According to PET-MAD, harmonic, at constant volume, on a structure that the potential relaxed and DFT didn't, orthorhombic MgSi$_2$Se$_5$ (space group Pmma) has a MLIP harmonic C$_V$(298 K) of 180.0 J/(mol K).
According to PET-MAD, harmonic, at constant volume, on a structure that the potential relaxed and DFT didn't, rhombohedral AlMo$_3$O$_6$ (space group R-3) has a MLIP harmonic C$_V$(298 K) of 183 J/(mol K).
According to a learned potential, harmonic, at constant volume, without any electrons' part, on a structure that the potential relaxed and DFT didn't, orthorhombic Hf$_3$TiN$_2$ (space group Amm2) has a MLIP harmonic C$_V$(298 K) of 123.6 J/(mol K).
At the a learned potential, harmonic, at constant volume, without any electrons' part, on a structure that the potential relaxed and DFT didn't level, triclinic CuTaMoO$_6$ (space group P1) shows a MLIP harmonic C$_V$(298 K) of 171.0 J/(mol K).
According to PET-MAD, harmonic, at constant volume, on a structure that the potential relaxed and DFT didn't, triclinic Ir$_2$WTe$_6$ (space group P-1) has a MLIP harmonic C$_V$(298 K) of 216.9 J/(mol K).
According to PET-MAD, harmonic, at constant volume, on a structure that the potential relaxed and DFT didn't, Zr3O2 (space group Cmc21) has a MLIP harmonic C$_V$(298 K) of 106.5 J/(mol K).
According to a learned potential, harmonic, at constant volume, without any electrons' part, on a structure that the potential relaxed and DFT didn't, orthorhombic Ca$_3$P$_2$F$_4$ (space group Pmm2) has a MLIP harmonic C$_V$(298 K) of 196.2 J/(mol K).
According to a learned potential, harmonic, at constant volume, on a structure that the potential relaxed and DFT didn't, orthorhombic Be$_2$SiON$_2$ (space group Cmc2$_1$) has a MLIP harmonic C$_V$(298 K) of 75.0 J/(mol K).
According to PET-OMat, harmonic, at constant volume, on a structure that the potential relaxed and DFT didn't, YMgFe2 (space group Pmma) has a MLIP harmonic C$_V$(298 K) of 93.6 J/(mol K).
At the PET-OMat, harmonic, at constant volume, on a structure that the potential relaxed and DFT didn't level, rhombohedral Sc$_2$Mg$_3$Co$_3$ (space group R-3m) shows a MLIP harmonic C$_V$(298 K) of 186.4 J/(mol K).
According to PET-MAD, harmonic, at constant volume, on a structure that the potential relaxed and DFT didn't, orthorhombic Ir$_2$Au$_3$ (space group Pmmn) has a MLIP harmonic C$_V$(298 K) of 122.0 J/(mol K).
At the a learned potential, harmonic, at constant volume, without any electrons' part, on a structure that the potential relaxed and DFT didn't level, tetragonal LaTi$_4$Pd$_2$ (space group P4/nmm) shows a MLIP harmonic C$_V$(298 K) of 163.8 J/(mol K).
At the a learned potential, harmonic, at constant volume, without any electrons' part, on a structure that the potential relaxed and DFT didn't level, Ba2HfO4 (space group I4/mmm) shows a MLIP harmonic C$_V$(298 K) of 149.1 J/(mol K).
According to PET-MAD, harmonic, at constant volume, on a structure that the potential relaxed and DFT didn't, Nb3Ge5 (space group I-42m) has a MLIP harmonic C$_V$(298 K) of 185.6 J/(mol K).
According to PET-MAD, harmonic, at constant volume, on a structure that the potential relaxed and DFT didn't, orthorhombic SrCdAlF$_7$ (space group Pnma) has a MLIP harmonic C$_V$(298 K) of 208 J/(mol K).
At the a learned potential, harmonic, at constant volume, without any electrons' part, on a structure that the potential relaxed and DFT didn't level, orthorhombic Ca$_2$SnO$_4$ (space group Pbam) shows a MLIP harmonic C$_V$(298 K) of 136.5 J/(mol K).
According to PET-MAD, harmonic, at constant volume, on a structure that the potential relaxed and DFT didn't, Zr2TiN4 (space group C2/m) has a MLIP harmonic C$_V$(298 K) of 128.8 J/(mol K).
At the a learned potential, harmonic, at constant volume, without any electrons' part, on a structure that the potential relaxed and DFT didn't level, orthorhombic Sc$_6$Ru$_5$Ag (space group Immm) shows a MLIP harmonic C$_V$(298 K) of 278 J/(mol K).
At the a learned potential, harmonic, at constant volume, without any electrons' part, on a structure that the potential relaxed and DFT didn't level, Fe3CrV4O16 (space group C2) shows a MLIP harmonic C$_V$(298 K) of 437 J/(mol K).
According to a learned potential, harmonic, at constant volume, without any electrons' part, on a structure that the potential relaxed and DFT didn't, cubic BSF$_7$ (space group P2$_1$3) has a MLIP harmonic C$_V$(298 K) of 153.9 J/(mol K).
At the a learned potential, harmonic, at constant volume, without any electrons' part, on a structure that the potential relaxed and DFT didn't level, orthorhombic Sc$_2$Pt$_6$Ga$_{15}$ (space group Cmcm) (element: Sc) shows a MLIP harmonic C$_V$(298 K) of 545 J/(mol K).
According to a learned potential, harmonic, at constant volume, without any electrons' part, on a structure that the potential relaxed and DFT didn't, tetragonal NaCa$_2$Ga$_2$N$_2$F (space group I4/mmm) has a MLIP harmonic C$_V$(298 K) of 172.8 J/(mol K).
According to PET-MAD, harmonic, at constant volume, on a structure that the potential relaxed and DFT didn't, orthorhombic HgGa$_2$S$_2$ (space group Pnnm) has a MLIP harmonic C$_V$(298 K) of 115.0 J/(mol K).
According to PET-MAD, harmonic, at constant volume, on a structure that the potential relaxed and DFT didn't, SrSn2O5 (space group Pbam) has a MLIP harmonic C$_V$(298 K) of 155.2 J/(mol K).